Simulation summary

Mn2FeCoAl8 (I4/mmm) by HSE06 (remark: another spin order may be lower) -> magnetic moment per formula unit 3.55 μB